At the r2SCAN level, Ba₈Sc [I4/mmm] shows a total spin moment of 0.00 μB per formula unit. At the r2SCAN level, Li2NiSn2 [I41/amd] shows a total spin moment of 0.00 μB per formula unit.